Simulation summary

We ran DFT (r2SCAN) on Al5Cu2Y (space group Immm) and found that its average volume per atom is 17 Å3/atom.
We ran DFT (r2SCAN) on the B 1s core level of Ir2B3 (space group P63/mmc) (reference: ZrB2, in space group 191) and found that its Fermi-referenced EB is 189.18 eV, its core-level shift is 1.28 eV, its core-level shift in the initial-state approximation is 1.51 eV and its final-state screening contribution to the chemical shift is -0.24 eV.
We ran r²SCAN + SOC on rucklidgeite (Bi2PbTe4) (space group R-3m) (remark: The undoped crystal's own electrons and holes change the coefficient by 10 μV/K or more up to 10¹⁹ per cm³ at 300 K, up to 10²⁰ at 600 K and up to 10²⁰ at 900 K, and the second set's often at heavier doping and lower temperature too. Those values hang on the gap, and on giving electrons and holes the same relaxation time. r2SCAN usually makes a gap too narrow. HSE06 gives these bands a gap of 0.11 eV) and found that its intrinsic carrier density at 300 K is 1.5e+18 cm⁻³, its intrinsic carrier density at 600 K is 1.2e+19 cm⁻³ and its intrinsic carrier density at 900 K is 3.4e+19 cm⁻³.
We ran r²SCAN shifted to the HSE06 gap on Bi6SeO12 (space group R-3) and found that its long-wavelength index of refraction is 2.36, its optical dielectric constant is 5.58, its optical constant n at 589 nm is 2.48, its zero-frequency electronic birefringence Δn(0) is 0.144, its optical anisotropy Δn (589 nm) is 0.180 and its Abbe number is 14.
When the (0001) face of Mg2Pd3Sn (space group P-3m1) (half a layer of Pd termination above Mg, Pd and Mg) is calculated with DFT (r2SCAN), the WF is 4.0 eV.
When the Mössbauer signal from 119Sn nuclei in O6RhRuSn (space group P4_2nm) is calculated with DFT (r2SCAN), the Sn isomer shift relative to CaSnO3 or SnO2 is 0.28 mm/s, the quadrupole splitting (QS) at the Sn site is -0.68 mm/s, the Vzz at the Sn nucleus is 8.13 ×10²¹ V/m² and the asymmetry parameter η of the Sn EFG tensor is 0.12.
We ran r²SCAN+rVV10 on a-HfSiAlYOx (Hf:Si:Al:Y = 31:25:22:22) (remark: a learned potential made the glass) and found that its mean Born effective charge of aluminum is 2.89 e, its mean Born effective charge of hafnium is 4.65 e, its mean Born effective charge of oxygen is -2.11 e, its mean Born effective charge of silicon is 3.33 e and its mean Born effective charge of yttrium is 3.78 e.
When BrInO (space group Pmmn) is calculated with r²SCAN+rVV10 shifted to the HSE06 gap, the refractive index at 589 nm for light polarized along a is 2.10, the nb(589 nm) is 1.91 and the refractive index along the c axis at 589 nm is 2.06.
We ran DFT (r2SCAN) on Al4HfNi2Sc (space group Amm2) and found that its single-crystal elastic constant C44 is 80.8 GPa, its single-crystal elastic constant C55 is 90.0 GPa and its single-crystal elastic constant C66 is 133 GPa.
We ran DFT (r2SCAN) on IrO5Sr2 (space group Pnma) and found that its first-order pressure coefficient of the electronic gap is -9.4 meV/GPa, its computed band gap volume deformation potential is 0.92 eV, its computed rate of change of the minimum vertical gap with the natural logarithm of volume is 1.28 eV, its logarithmic derivative of the magnetic moment with respect to volume is 0.10 and its bulk modulus −V(∂P/∂V) is 98.3 GPa.
We ran HSE06+D3(BJ) on MgS4Sc2 (space group R-3m) ([11-20], [1-100] shear strain component = +5.4%) and found that its CBM effective mass is 1.49 mₑ.
We ran r²SCAN+U on NiGa2O4 (space group P4122) and found that its E_form is -2.0 eV/atom.
We ran r²SCAN+rVV10 shifted to the HSE06 gap on ordered Cs0.5K0.5AuSe (space group Amm2) and found that its computed absorption threshold measured from the band-gap energy is 0.71 eV, its threshold energy for direct absorption of 10 per micrometer is 3.56 eV, its linear absorption coefficient (direct transitions, 589 nm) is 0.00 per μm and its maximum theoretical PV efficiency for a 0.5-micrometer-thick absorber (direct absorption only) is 2.9 %.
When Ba2CuHgO4 (space group P4/mmm) is calculated with r²SCAN shifted to the HSE06 gap, the refractive index perpendicular to the c axis at 589 nm is 2.71 and the refractive index along the c axis at 589 nm is 2.33.
We ran r²SCAN+U+rVV10 on Cd3CoCl8 (space group R-3m) and found that its CBM effective mass is 47.00 mₑ.
We ran DFT-PBEsol on MgZrCo (space group Cmcm) (at 9 GPa) (remark: without LO-TO splitting) and found that its top zone-centre optical mode is 327 cm-1.